Sc6Os3RuAu2 in I4mm; r2SCAN+SOC; volume of the conventional unit cell: 413.8 Å³; number of atoms in the cell: 24
hexagonal Mg₆Y₂Zr in P6/mmm, #191; r2SCAN; cell volume: 223.0 Å³; number of formula units Z: 1
tetragonal Zn₄TeSeS₂ in P4̄2m, #111; PBEsol; volume of the conventional unit cell: 176.5 Å³; number of formula units Z: 1
NaAlGe in F-43m; PBEsol; unit cell volume (Z = 4): 251.2 Å³
rhombohedral Y₂Hf₂Rh₃ in R3̄m, #166; PBEsol; volume of the conventional unit cell (hexagonal axes, 21 atoms): 431.5 Å³; volume per atom: 20.55 Å³
monoclinic Cs₃ThNp₂Se₆ in C2/m, #12; r2SCAN+rVV10; unit-cell volume: 805.7 Å³; number of formula units Z: 2
monoclinic Hf₃Zr₃N₆S₂O in Cm, #8; MACE-MPA-0+D3(BJ) (machine-learned potential); unit cell volume: 398.6 Å³; number of atoms in the cell: 30
triclinic Li₂(NH₃)CN₂ in P1, #1; r2SCAN+rVV10; unit-cell volume: 94.95 Å³; number of atoms in the cell: 9; volume per atom: 10.55 Å³